DFT results

| compound | space group | method | result |
|---|---|---|---|
| MoO3 | Cmcm | DFT (r2SCAN) | electron Fröhlich coupling constant 1.91; e⁻ polaron binding energy 147 meV; average LO phonon energy 77 meV |
| RhAuBi4 | P4/mmm | r²SCAN+rVV10 | plasma energy ħω_p 5.31 eV; square root of the mean-square Fermi velocity 9.34 ×10⁵ m/s; product of electrical resistivity ρ and carrier mean free path λ 16.9 ×10⁻¹⁶ Ω m²; ω_p,min 5.26 eV; maximum Drude plasma frequency 5.33 eV; resistivity scaling figure of merit ρλ for the best axis 16.7 ×10⁻¹⁶ Ω m² |